Calculated properties

LuRe2 in Fd-3m by DFT-r2SCAN → volume of the unit cell 430.6 Å³, number of formula units Z 8